Computed values

orthorhombic ordered SrMg0.5Zn2.5 in No. 63 / r²SCAN / L* value 86 / color coordinate a* 1 / colour coordinate b* 8 / C* 8
tetragonal La2ZrPt3Si4 in No. 115 / r²SCAN / L* value 76 / color coordinate a* -2 / colour coordinate b* 2 / C* 2
hexagonal CaRh6GeAs3 in No. 187 / r²SCAN / L* value 77 / color coordinate a* 1 / colour coordinate b* -2 / C* 3
monoclinic Ba2IrS in No. 11 / r2SCAN+rVV10 / L* value 64 / color coordinate a* 1 / colour coordinate b* 1 / C* 1
hexagonal ordered V2Ge0.5Si0.5C in No. 187 / r²SCAN / L* value 76 / color coordinate a* 2 / colour coordinate b* 7 / C* 7
tetragonal Ca2Pd5Al2Sn in No. 127 / r²SCAN / L* value 80 / color coordinate a* 2 / colour coordinate b* 8 / C* 8
monoclinic Mg4AgSn in No. 15 / r²SCAN / L* value 90 / color coordinate a* 0.00 / colour coordinate b* -1 / C* 1
Y2Cu3ZnAl4 in P-4m2 / r²SCAN / L* value 70 / color coordinate a* 3 / colour coordinate b* -7 / C* 7
orthorhombic Pd2PtCu in No. 65 / r²SCAN / L* value 87 / color coordinate a* 0.00 / colour coordinate b* 4 / C* 4
YPt4Sn12 in Im-3 / r²SCAN / L* value 82 / color coordinate a* -4 / colour coordinate b* 0.00 / C* 4
cubic MnAuSb in No. 216 / r²SCAN / L* value 75 / color coordinate a* 0.00 / colour coordinate b* -2 / C* 2
orthorhombic LaSn in No. 65 / r²SCAN / L* value 80 / color coordinate a* 3 / colour coordinate b* 2 / C* 3
La2Pd3PtSn2 in P3m1 / r²SCAN / L* value 65 / color coordinate a* 5 / colour coordinate b* -4 / C* 7
Ca3Pt8Ga in R3m / r²SCAN / L* value 80 / color coordinate a* -1 / colour coordinate b* 2 / C* 2
Ti2Ni9Al in P4/mmm / r²SCAN / L* value 84 / color coordinate a* 1 / colour coordinate b* 0.00 / C* 2
orthorhombic Ba2Cu2As3 in No. 63 / r2SCAN+rVV10 / L* value 67 / color coordinate a* -1 / colour coordinate b* -3 / C* 3
orthorhombic LaGeF in No. 63 / r²SCAN / L* value 70 / color coordinate a* -3 / colour coordinate b* 8 / C* 9
tetragonal MgPt5Te in No. 123 / r²SCAN / L* value 87 / color coordinate a* -3 / colour coordinate b* 6 / C* 7
tetragonal praseodymium disilicide (PrSi2) in No. 141 / r²SCAN / L* value 81 / color coordinate a* 1 / colour coordinate b* 3 / C* 4
MgZrZn4 in P6/mmm / r²SCAN / L* value 76 / color coordinate a* -1 / colour coordinate b* 5 / C* 5
orthorhombic Sr4CuIn3 in No. 25 / r²SCAN / L* value 74 / color coordinate a* 5 / colour coordinate b* -1 / C* 5
orthorhombic LaAu in No. 63 / r²SCAN / L* value 82 / color coordinate a* -1 / colour coordinate b* 16 / C* 16
ZrTa3V8 in P3m1 / r²SCAN / L* value 84 / color coordinate a* -2 / colour coordinate b* 0.00 / C* 2
TiMnRh2 in P4/mmm / r²SCAN / L* value 77 / color coordinate a* 1 / colour coordinate b* -2 / C* 3
tetragonal SrY4Zn5 in No. 123 / r²SCAN / L* value 76 / color coordinate a* 0.00 / colour coordinate b* 2 / C* 2
V12Rh3Si in Pmmm / r²SCAN / L* value 86 / color coordinate a* -2 / colour coordinate b* 5 / C* 5
tetragonal Mg4Ni3Cu in No. 123 / r²SCAN / L* value 79 / color coordinate a* 2 / colour coordinate b* -1 / C* 2
orthorhombic MgNi6In5 in No. 71 / r²SCAN / L* value 70 / color coordinate a* -6 / C* 9
tetragonal SrRh4Sn6 in No. 121 / r²SCAN / L* value 78 / color coordinate a* 1 / colour coordinate b* 0.00 / C* 1
orthorhombic Mg2Au8Al in No. 71 / r²SCAN / L* value 88 / color coordinate a* 2 / colour coordinate b* 3 / C* 4
orthorhombic Ti3NbSn2 in No. 65 / r²SCAN / L* value 78 / color coordinate a* 0.00 / colour coordinate b* 6 / C* 6
MgWB4 in P6/mmm / r²SCAN / L* value 74 / color coordinate a* 9 / colour coordinate b* 6 / C* 10